Formula, Method, Remark, Vth change [V], Thickness increment Δt [Å], Excess energy per cation over the crystalline oxide [eV]
"SiO2/HfO2 (amorphous, oxide dipole layer with Ge/Ca = 75/25)", r2SCAN meta-GGA, a learned potential made the glass, -0.260, 2.52, -0.003